Computed values

With r2SCAN+rVV10, we obtain for Mg3ZnSe4 (P-43m) a mass-specific heat capacity at room temperature of 0.408 J/g·K.
With r2SCAN+rVV10, we obtain for In3AlSb4 (P-43m) a mass-specific heat capacity at room temperature of 0.223 J/g·K.
With r²SCAN, we obtain for Lu3Ga5O12 garnet a mass-specific heat capacity at room temperature of 0.362 J/g·K.